Computed values

[r2SCAN] CuAuIn (Imma): elastic constant C11 = 129 GPa, elastic constant C12 = 72.7 GPa, elastic constant C13 = 97.6 GPa, elastic constant C22 = 164 GPa, elastic constant C23 = 98.5 GPa, elastic constant C33 = 136 GPa